Computed values

Formula & Symmetry & Theory & Result \\
\hline
Ca$_4$LaAg$_5$ & P4/mmm & r2SCAN meta-GGA & states at the Fermi level per eV per atom of its element (Ca 3d) 0.77; states at the Fermi level per eV per atom of its element (La 5d) 1.59; states at the Fermi level per eV per atom of its element (La 4f) 0.15; states at the Fermi level per eV per atom of its element (Ag 4d) 0.044 \\
WC-type NbN & P-6m2 & r2SCAN meta-GGA & states at the Fermi level per eV per atom of its element (Nb 4d) 0.12; states at the Fermi level per eV per atom of its element (N 2p) 0.030 \\
CaRhZnGe$_2$ & I-4m2 & r2SCAN meta-GGA & states at the Fermi level per eV per atom of its element (Ca 3d) 0.39; states at the Fermi level per eV per atom of its element (Rh 4d) 0.91; states at the Fermi level per eV per atom of its element (Zn 3d) 0.024; states at the Fermi level per eV per atom of its element (Ge 4s) 0.047; states at the Fermi level per eV per atom of its element (Ge 4p) 0.45 \\
CaLa$_5$Ga$_3$ & P6$_3$/mcm & r2SCAN meta-GGA & states at the Fermi level per eV per atom of its element (Ca 3d) 0.16; states at the Fermi level per eV per atom of its element (La 5d) 1.09; states at the Fermi level per eV per atom of its element (La 4f) 0.12; states at the Fermi level per eV per atom of its element (Ga 4s) 0.028; states at the Fermi level per eV per atom of its element (Ga 4p) 0.29 \\
LaCeVN$_4$ & Cmcm & r2SCAN meta-GGA & states at the Fermi level per eV per atom of its element (La 5d) 0.010; states at the Fermi level per eV per atom of its element (La 4f) 0.007; states at the Fermi level per eV per atom of its element (Ce 5d) 0.018; states at the Fermi level per eV per atom of its element (Ce 4f) 0.077; states at the Fermi level per eV per atom of its element (V 3d) 0.065; states at the Fermi level per eV per atom of its element (N 2p) 0.088 \\
In$_5$Ga$_4$Bi$_2$ & C2/m & r2SCAN meta-GGA & states at the Fermi level per eV per atom of its element (In 5s) 0.12; states at the Fermi level per eV per atom of its element (In 5p) 0.20; states at the Fermi level per eV per atom of its element (Ga 4s) 0.068; states at the Fermi level per eV per atom of its element (Ga 4p) 0.23; states at the Fermi level per eV per atom of its element (Bi 6s) 0.031; states at the Fermi level per eV per atom of its element (Bi 6p) 0.41 \\
FeNi$_2$Pd$_5$ & Pbam & r2SCAN meta-GGA & states at the Fermi level per eV per atom of its element (Fe 3d) 0.30; states at the Fermi level per eV per atom of its element (Ni 3d) 0.94; states at the Fermi level per eV per atom of its element (Pd 4d) 0.41 \\
Ni$_4$CuSb & C2/m & r2SCAN meta-GGA & states at the Fermi level per eV per atom of its element (Ni 3d) 0.72; states at the Fermi level per eV per atom of its element (Cu 3d) 0.15; states at the Fermi level per eV per atom of its element (Sb 5s) 0.081; states at the Fermi level per eV per atom of its element (Sb 5p) 0.28 \\